AlGaP₂ [P-4m2] / revPBE / volume of the conventional unit cell: 84.66 Å³ / number of formula units Z: 1 / volume per atom: 21.17 Å³
AgAu₂Mg₃Y₃ [P-62m] / HSEsol+SOC / volume of the conventional unit cell (Z = 1): 200.5 Å³
AlC₂Sc₂ [I4/mmm] / AM05 / volume of the conventional unit cell: 134.4 Å³ / number of formula units Z: 2 / volume per atom: 13.44 Å³
BaPb₄S₄Te [Imm2] / r²SCAN / volume of the conventional unit cell (20 atoms): 591.7 Å³
AlCu₂GaO₄ [P-3m1] / r²SCAN+D3(BJ)-ATM / volume of the conventional unit cell: 82.52 Å³ / number of formula units Z: 1
Al₄As₅Ga₂P [P3m1] / LDA / volume of the conventional unit cell: 262.3 Å³ / number of formula units Z: 1 / volume per atom: 21.86 Å³
PrYbSe3 [Cmcm] / r²SCAN+rVV10 / volume of the conventional unit cell (Z = 4): 527.8 Å³
BrHTeZr [R3m] / r²SCAN+D3(BJ) / volume of the conventional unit cell (hexagonal axes, 12 atoms): 253.0 Å³
Br₇SrTa [P2₁/m] / HSE06 / volume of the conventional unit cell: 763.0 Å³ / number of formula units Z: 2 / volume per atom: 42.39 Å³
HgF2 [Fm-3m] / PBEsol / volume of the conventional unit cell: 170.8 Å³ / number of formula units Z: 4 / volume per atom: 14.23 Å³
cubic perovskite lanthanum titanium trioxide / r²SCAN / volume of the conventional unit cell: 60.97 Å³ / number of formula units Z: 1
Mg5Zr3 [I4/mmm] / EAM (force field) / volume of the conventional unit cell (Z = 2): 341.2 Å³
V2AsC [P63/mmc] / HSE06 / volume of the conventional unit cell: 91.80 Å³ / number of atoms in the cell: 8
MoPt [Pmma] / r²SCAN / volume of the conventional unit cell: 60.52 Å³ / number of formula units Z: 2 / volume per atom: 15.13 Å³
GaSb [P42/mnm] / LDA / volume of the conventional unit cell: 233.9 Å³ / number of atoms in the cell: 8
Cu₂HfSn₄Ti [P4mm] / r²SCAN / volume of the conventional unit cell: 153.5 Å³ / number of formula units Z: 1 / volume per atom: 19.19 Å³
BrCl₂P [Pnma] / r²SCAN+D4 / volume of the conventional unit cell (Z = 4): 475.0 Å³
CoP (cobalt monophosphide) [Pnma] / r²SCAN / volume of the conventional unit cell (8 atoms): 90.40 Å³
Ca₄Nb₂O₉ [P6₃/m] / r²SCAN / volume of the conventional unit cell (30 atoms): 418.1 Å³
CdNiC2O6 [R-3] / PBEsol / volume of the conventional unit cell (hexagonal axes): 300.3 Å³ / number of formula units Z: 3
InZr₃ [Pm-3m] / r²SCAN / volume of the conventional unit cell: 89.08 Å³ / number of formula units Z: 1 / volume per atom: 22.27 Å³
Fe₂InSc [Fm-3m] / LDA (remark: doubtful) / volume of the conventional unit cell: 225.5 Å³ / number of formula units Z: 4 / volume per atom: 14.09 Å³
SiS₂ (silicon disulfide) [P4₂/mnm] / PBE+D3(BJ) / volume of the conventional unit cell (6 atoms): 102.1 Å³ / volume per atom: 17.02 Å³
I₅Na₄Tl [Immm] / r²SCAN / volume of the conventional unit cell (20 atoms): 721.7 Å³